Calculated properties

MgCd$_2$S$_3$ (Immm)
functional: PET-OMAD-S (machine-learned potential)
frequency of the lowest Γ-point optical mode (negative values denote imaginary frequencies): 74.78 cm^-1
linear CTE α$_{avg}$ (300 K): 19.08 ×10⁻⁶ K⁻¹
thermodynamic Grüneisen parameter γ$_{th}$ at room temperature: 2.200
C$_p$ at room temperature: 146.40 J/(mol K)
S_298.15: 208.38 J/(mol K)

ordered Ge$_{0.25}$Si$_{0.75}$O$_2$ (Pmmm)
functional: DFT-PBEsol
frequency of the lowest Γ-point optical mode (negative values denote imaginary frequencies): 192.4 cm^-1
linear CTE α$_{avg}$ (300 K): 4.479 ×10⁻⁶ K⁻¹
thermodynamic Grüneisen parameter γ$_{th}$ at room temperature: 1.209
C$_p$ at room temperature: 45.18 J/(mol K)
S_298.15: 29.763 J/(mol K)

L12 tantalum trialuminide (TaAl3)
functional: PET-OMAD-S (machine-learned potential)
frequency of the lowest Γ-point optical mode (negative values denote imaginary frequencies): 189.8 cm^-1
linear CTE α$_{avg}$ (300 K): 12.91 ×10⁻⁶ K⁻¹
thermodynamic Grüneisen parameter γ$_{th}$ at room temperature: 1.956
C$_p$ at room temperature: 92.32 J/(mol K)
S_298.15: 120.60 J/(mol K)
experiment: TaAl3 (I4/mmm): linear thermal expansion coefficient = 11.7 10⁻⁶/K

NbAl (P$\bar{6}$m2)
functional: PET-OMAD-S (machine-learned potential)
frequency of the lowest Γ-point optical mode (negative values denote imaginary frequencies): 171.5 cm^-1
linear CTE α$_{avg}$ (300 K): 3.647 ×10⁻⁶ K⁻¹
linear thermal expansion coefficient perpendicular to the c axis at room temperature: 4.508 ×10⁻⁶ K⁻¹
linear expansion coefficient α$_{∥c}$ at room temperature: 1.927 ×10⁻⁶ K⁻¹
thermodynamic Grüneisen parameter γ$_{th}$ at room temperature: 0.677
C$_p$ at room temperature: 45.80 J/(mol K)

Al$_2$CS (P$\bar{4}$m2)
functional: PET-OMAD-S (machine-learned potential)
frequency of the lowest Γ-point optical mode (negative values denote imaginary frequencies): 211.4 cm^-1
linear CTE α$_{avg}$ (300 K): 5.400 ×10⁻⁶ K⁻¹
linear thermal expansion coefficient perpendicular to the c axis at room temperature: -0.078 ×10⁻⁶ K⁻¹
linear expansion coefficient α$_{∥c}$ at room temperature: 16.36 ×10⁻⁶ K⁻¹
thermodynamic Grüneisen parameter γ$_{th}$ at room temperature: 0.905
C$_p$ at room temperature: 74.44 J/(mol K)

Pt$_2$CdGa (P4/mmm)
functional: DFT-r2SCAN
frequency of the lowest Γ-point optical mode (negative values denote imaginary frequencies): 58.38 cm^-1
linear CTE α$_{avg}$ (300 K): 13.61 ×10⁻⁶ K⁻¹
thermodynamic Grüneisen parameter γ$_{th}$ at room temperature: 2.761
C$_p$ at room temperature: 100.76 J/(mol K)
S_298.15: 167.04 J/(mol K)

titanium orthosilicate (TiSiO4) (P2/c)
functional: DFT-PBEsol
frequency of the lowest Γ-point optical mode (negative values denote imaginary frequencies): 183.1 cm^-1
orientationally averaged electronic relative permittivity ε$_r$,∞: 5.794
linear CTE α$_{avg}$ (300 K): 5.019 ×10⁻⁶ K⁻¹
thermodynamic Grüneisen parameter γ$_{th}$ at room temperature: 1.274
C$_p$ at room temperature: 100.02 J/(mol K)
S_298.15: 72.00 J/(mol K)

HfAuGa (F$\bar{4}$3m)
functional: DFT-r2SCAN
frequency of the lowest Γ-point optical mode (negative values denote imaginary frequencies): 157.0 cm^-1
linear CTE α$_{avg}$ (300 K): 7.697 ×10⁻⁶ K⁻¹
thermodynamic Grüneisen parameter γ$_{th}$ at room temperature: 1.608
C$_p$ at room temperature: 72.69 J/(mol K)
S_298.15: 112.02 J/(mol K)